First-principles data

Formula & Theory & ΔE$_{v}$ (ZnSe relative to HfO$_{2}$) [eV] & ΔE$_{c}$ (ZnSe relative to HfO$_{2}$) [eV] \\
\hline
zinc selenide (110) (F$\bar{4}$3m)/hafnium oxide (110) (Fm$\bar{3}$m) stack & r²SCAN+rVV10 with HSE06 band edges & 2.36 & -0.732 \\